Within HSE06 with spin–orbit coupling, holes in Ba2Se3S (P1, no. 1) is found to have a Seebeck coefficient (1e+18 cm⁻³ doping, 300 K) of 578 μV/K, a Seebeck coefficient (1e+19 cm⁻³ doping, 300 K) of 381 μV/K, a Seebeck coefficient (1e+20 cm⁻³ doping, 300 K) of 190 μV/K and a Seebeck coefficient (1e+21 cm⁻³ doping, 300 K) of 41 μV/K.

Holes in monoclinic LiYO2 (P21/c) was studied in r2SCAN with spin–orbit coupling, where its Seebeck coefficient (1e+18 cm⁻³ doping, 300 K) equals 747 μV/K, its Seebeck coefficient (1e+19 cm⁻³ doping, 300 K) equals 549 μV/K, its Seebeck coefficient (1e+20 cm⁻³ doping, 300 K) equals 354 μV/K and its Seebeck coefficient (1e+21 cm⁻³ doping, 300 K) equals 172 μV/K.

Electrons in Ba3SnO (Imma) was studied in r2SCAN with spin–orbit coupling (remark: The undoped crystal's own electrons and holes change the coefficient by 10 μV/K or more up to 10¹⁹ per cm³ at 300 K, up to 10²⁰ at 600 K and up to 10²⁰ at 900 K, and the second set's often at heavier doping and lower temperature too. Those values, of which some even have their sign reversed, hang on the gap, and on giving electrons and holes the same relaxation time. r2SCAN can close a real gap), where its Seebeck coefficient (1e+18 cm⁻³ doping, 300 K) equals -13 μV/K, its Seebeck coefficient (1e+19 cm⁻³ doping, 300 K) equals -90 μV/K, its Seebeck coefficient (1e+20 cm⁻³ doping, 300 K) equals -70 μV/K and its Seebeck coefficient (1e+21 cm⁻³ doping, 300 K) equals -42 μV/K.

Within r2SCAN with spin–orbit coupling, electrons in BiMgTeO6 (P-31c, no. 163) (remark: The undoped crystal's own electrons and holes change the coefficient by 10 μV/K or more up to 10²¹ per cm³ at 300 K, up to 10²¹ at 600 K and up to 10²¹ at 900 K, and the second set's often at heavier doping and lower temperature too. Those values, of which some even have their sign reversed, hang on the overlap, and on giving electrons and holes the same relaxation time. r2SCAN can close a real gap. HSE06 gives these bands no gap) is found to have a Seebeck coefficient (1e+18 cm⁻³ doping, 300 K) of 3 μV/K, a Seebeck coefficient (1e+19 cm⁻³ doping, 300 K) of 3 μV/K, a Seebeck coefficient (1e+20 cm⁻³ doping, 300 K) of 0 μV/K and a Seebeck coefficient (1e+21 cm⁻³ doping, 300 K) of -23 μV/K.

Within HSE06 with spin–orbit coupling, holes in SrZnSi (P6_3/mmc, no. 194) is found to have a Seebeck coefficient (1e+18 cm⁻³ doping, 300 K) of -10 μV/K, a Seebeck coefficient (1e+19 cm⁻³ doping, 300 K) of -10 μV/K, a Seebeck coefficient (1e+20 cm⁻³ doping, 300 K) of -1 μV/K and a Seebeck coefficient (1e+21 cm⁻³ doping, 300 K) of 14 μV/K.

Within r2SCAN with spin–orbit coupling, holes in pyrochlore Y2Pt2O7 (remark: The holes are so heavy that they may hop rather than move in bands, which the calculation assumes) is found to have a Seebeck coefficient (1e+18 cm⁻³ doping, 300 K) of 773 μV/K, a Seebeck coefficient (1e+19 cm⁻³ doping, 300 K) of 575 μV/K, a Seebeck coefficient (1e+20 cm⁻³ doping, 300 K) of 377 μV/K and a Seebeck coefficient (1e+21 cm⁻³ doping, 300 K) of 187 μV/K.

Electrons in RuSbAs (Pmn2_1, no. 31) was studied in HSE06 with spin–orbit coupling, where its Seebeck coefficient (1e+18 cm⁻³ doping, 300 K) equals -478 μV/K, its Seebeck coefficient (1e+19 cm⁻³ doping, 300 K) equals -288 μV/K, its Seebeck coefficient (1e+20 cm⁻³ doping, 300 K) equals -132 μV/K and its Seebeck coefficient (1e+21 cm⁻³ doping, 300 K) equals -36 μV/K.

Holes in Ba2AgScO4 (P4/mmm) was studied in HSE06 with spin–orbit coupling, where its Seebeck coefficient (1e+18 cm⁻³ doping, 300 K) equals 520 μV/K, its Seebeck coefficient (1e+19 cm⁻³ doping, 300 K) equals 328 μV/K, its Seebeck coefficient (1e+20 cm⁻³ doping, 300 K) equals 175 μV/K and its Seebeck coefficient (1e+21 cm⁻³ doping, 300 K) equals 115 μV/K.

Holes in MgB12C2 (C2/c, no. 15) was studied in r2SCAN with spin–orbit coupling, where its Seebeck coefficient (1e+18 cm⁻³ doping, 300 K) equals 582 μV/K, its Seebeck coefficient (1e+19 cm⁻³ doping, 300 K) equals 385 μV/K, its Seebeck coefficient (1e+20 cm⁻³ doping, 300 K) equals 198 μV/K and its Seebeck coefficient (1e+21 cm⁻³ doping, 300 K) equals 75 μV/K.

Holes in AlPO4 (P2_1, no. 4) was studied in HSE06 with spin–orbit coupling, where its Seebeck coefficient (1e+18 cm⁻³ doping, 300 K) equals 710 μV/K, its Seebeck coefficient (1e+19 cm⁻³ doping, 300 K) equals 512 μV/K, its Seebeck coefficient (1e+20 cm⁻³ doping, 300 K) equals 314 μV/K and its Seebeck coefficient (1e+21 cm⁻³ doping, 300 K) equals 124 μV/K.

Holes in NaGaH3BP2O10 (C2/c, no. 15) was studied in r2SCAN with spin–orbit coupling (remark: The holes are so heavy that they may hop rather than move in bands, which the calculation assumes), where its Seebeck coefficient (1e+18 cm⁻³ doping, 300 K) equals 778 μV/K, its Seebeck coefficient (1e+19 cm⁻³ doping, 300 K) equals 580 μV/K, its Seebeck coefficient (1e+20 cm⁻³ doping, 300 K) equals 382 μV/K and its Seebeck coefficient (1e+21 cm⁻³ doping, 300 K) equals 184 μV/K.

Holes in pyrochlore Bi2Sn2O7 (Fd-3m) was studied in HSE06 with spin–orbit coupling, where its Seebeck coefficient (1e+18 cm⁻³ doping, 300 K) equals 808 μV/K, its Seebeck coefficient (1e+19 cm⁻³ doping, 300 K) equals 609 μV/K, its Seebeck coefficient (1e+20 cm⁻³ doping, 300 K) equals 411 μV/K and its Seebeck coefficient (1e+21 cm⁻³ doping, 300 K) equals 211 μV/K.

Within r2SCAN with spin–orbit coupling, electrons in Ca2MgBiSb (Cmc2_1, no. 36) (remark: The undoped crystal's own electrons and holes change the coefficient by 10 μV/K or more up to 10¹⁹ per cm³ at 600 K and up to 10¹⁹ at 900 K, and the second set's often at heavier doping and lower temperature too. Those values hang on the gap, and on giving electrons and holes the same relaxation time. r2SCAN usually makes a gap too narrow. HSE06 gives these bands a gap of 0.35 eV) is found to have a Seebeck coefficient (1e+18 cm⁻³ doping, 300 K) of -389 μV/K, a Seebeck coefficient (1e+19 cm⁻³ doping, 300 K) of -203 μV/K and a Seebeck coefficient (1e+20 cm⁻³ doping, 300 K) of -63 μV/K.

Within HSE06 with spin–orbit coupling, holes in strontium sulfoapatite (Sr10(PO4)6S) (remark: The holes are so heavy that they may hop rather than move in bands, which the calculation assumes) is found to have a Seebeck coefficient (1e+18 cm⁻³ doping, 300 K) of 727 μV/K, a Seebeck coefficient (1e+19 cm⁻³ doping, 300 K) of 528 μV/K, a Seebeck coefficient (1e+20 cm⁻³ doping, 300 K) of 330 μV/K and a Seebeck coefficient (1e+21 cm⁻³ doping, 300 K) of 128 μV/K.

Holes in Ag2TiF6 (P-31m) was studied in r2SCAN with spin–orbit coupling (remark: The holes are so heavy that they may hop rather than move in bands, which the calculation assumes), where its Seebeck coefficient (1e+18 cm⁻³ doping, 300 K) equals 858 μV/K, its Seebeck coefficient (1e+19 cm⁻³ doping, 300 K) equals 660 μV/K, its Seebeck coefficient (1e+20 cm⁻³ doping, 300 K) equals 462 μV/K and its Seebeck coefficient (1e+21 cm⁻³ doping, 300 K) equals 264 μV/K.

Holes in Mg3Si2O5(OH)4 (P31m, no. 157) was studied in HSE06 with spin–orbit coupling, where its Seebeck coefficient (1e+18 cm⁻³ doping, 300 K) equals 749 μV/K, its Seebeck coefficient (1e+19 cm⁻³ doping, 300 K) equals 551 μV/K, its Seebeck coefficient (1e+20 cm⁻³ doping, 300 K) equals 354 μV/K and its Seebeck coefficient (1e+21 cm⁻³ doping, 300 K) equals 162 μV/K.

Holes in AgHg2AlS4 (I-42m, no. 121) was studied in r2SCAN with spin–orbit coupling (remark: The undoped crystal's own electrons and holes change the coefficient by 10 μV/K or more up to 10¹⁹ per cm³ at 900 K, and the second set's often at heavier doping and lower temperature too. Those values, of which some even have their sign reversed, hang on the gap, and on giving electrons and holes the same relaxation time. r2SCAN usually makes a gap too narrow. HSE06 gives these bands a gap of 1.55 eV), where its Seebeck coefficient (1e+18 cm⁻³ doping, 300 K) equals 707 μV/K, its Seebeck coefficient (1e+19 cm⁻³ doping, 300 K) equals 509 μV/K, its Seebeck coefficient (1e+20 cm⁻³ doping, 300 K) equals 314 μV/K and its Seebeck coefficient (1e+21 cm⁻³ doping, 300 K) equals 136 μV/K.

Electrons in CsAu(NH3) (C2/c, no. 15) was studied in r2SCAN with spin–orbit coupling (remark: The undoped crystal's own electrons and holes change the coefficient by 10 μV/K or more up to 10¹⁸ per cm³ at 900 K, and the second set's often at heavier doping and lower temperature too. Those values hang on the gap, and on giving electrons and holes the same relaxation time. r2SCAN usually makes a gap too narrow. HSE06 gives these bands a gap of 1.08 eV), where its Seebeck coefficient (1e+18 cm⁻³ doping, 300 K) equals -530 μV/K, its Seebeck coefficient (1e+19 cm⁻³ doping, 300 K) equals -335 μV/K, its Seebeck coefficient (1e+20 cm⁻³ doping, 300 K) equals -162 μV/K and its Seebeck coefficient (1e+21 cm⁻³ doping, 300 K) equals -33 μV/K.

Within HSE06 with spin–orbit coupling, electrons in LiAlP2S6 (C2/c, no. 15) is found to have a Seebeck coefficient (1e+18 cm⁻³ doping, 300 K) of -624 μV/K, a Seebeck coefficient (1e+19 cm⁻³ doping, 300 K) of -426 μV/K, a Seebeck coefficient (1e+20 cm⁻³ doping, 300 K) of -229 μV/K and a Seebeck coefficient (1e+21 cm⁻³ doping, 300 K) of -54 μV/K.

Electrons in LaTe3 (Cmcm) was studied in r2SCAN with spin–orbit coupling (remark: The undoped crystal's own electrons and holes change the coefficient by 10 μV/K or more up to 10²¹ per cm³ at 300 K, up to 10²¹ at 600 K and up to 10²¹ at 900 K, and the second set's often at heavier doping and lower temperature too. Those values hang on the overlap, and on giving electrons and holes the same relaxation time. r2SCAN can close a real gap. HSE06 gives these bands no gap), where its Seebeck coefficient (1e+18 cm⁻³ doping, 300 K) equals -2 μV/K and its Seebeck coefficient (1e+19 cm⁻³ doping, 300 K) equals -2 μV/K.

Holes in alpha-RuP4 (P21/c) was studied in HSE06 with spin–orbit coupling, where its Seebeck coefficient (1e+18 cm⁻³ doping, 300 K) equals 583 μV/K, its Seebeck coefficient (1e+19 cm⁻³ doping, 300 K) equals 386 μV/K, its Seebeck coefficient (1e+20 cm⁻³ doping, 300 K) equals 198 μV/K and its Seebeck coefficient (1e+21 cm⁻³ doping, 300 K) equals 68 μV/K.

Holes in Ba5Bi2OSe (P4/mmm, no. 123) was studied in HSE06 with spin–orbit coupling, where its Seebeck coefficient (1e+18 cm⁻³ doping, 300 K) equals 319 μV/K, its Seebeck coefficient (1e+19 cm⁻³ doping, 300 K) equals 144 μV/K and its Seebeck coefficient (1e+20 cm⁻³ doping, 300 K) equals 27 μV/K.

Electrons in (H3O)LiSO4 (Pna21) was studied in r2SCAN with spin–orbit coupling, where its Seebeck coefficient (1e+18 cm⁻³ doping, 300 K) equals -425 μV/K, its Seebeck coefficient (1e+19 cm⁻³ doping, 300 K) equals -233 μV/K and its Seebeck coefficient (1e+20 cm⁻³ doping, 300 K) equals -79 μV/K.

Electrons in BiScTe3 (R3m, no. 160) was studied in HSE06 with spin–orbit coupling, where its Seebeck coefficient (1e+18 cm⁻³ doping, 300 K) equals -48 μV/K, its Seebeck coefficient (1e+19 cm⁻³ doping, 300 K) equals -106 μV/K and its Seebeck coefficient (1e+20 cm⁻³ doping, 300 K) equals -61 μV/K.